According to PBEsol+DMFT, the (010) face of FeReP (#62) (3.7 Å slab) has a highest long-lived on-site d-electron moment in the paramagnetic (PM) phase of 2.033 Bohr magnetons and a largest equal-time local magnetic moment of any d shell of 2.431 Bohr magnetons.